[HSE06+D3(BJ)] AlGaNP in P3m1, #156: calculated band gap = 0.0 eV
[r²SCAN+U] lithium copper tungsten oxide (Li4CuWO6) in C2, #5: site moments (Cu) = 0.70 μB
[HSE06+D3] Cu2TeCl6 in R-3, sheet, 2 layers: cleavage energy = 0.2 J/m2
[HSE06] potassium vanadium fluoride (K2VF6) in C2/m, #12: calculated least direct gap = 3.23 eV